{"compound": "Co10GeB3", "space_group": "Fm-3m", "method": "r²SCAN", "3d orbital population per Co atom (occupied states)": 7.8, "EF-referenced center of mass of the occupied Co 3d partial DOS [eV]": -2.56, "4s orbital population per Ge atom (occupied states)": 1.4, "EF-referenced center of mass of the occupied Ge 4s partial DOS [eV]": -9.81, "4p orbital population per Ge atom (occupied states)": 3.1, "EF-referenced center of mass of the occupied Ge 4p partial DOS [eV]": -4.67}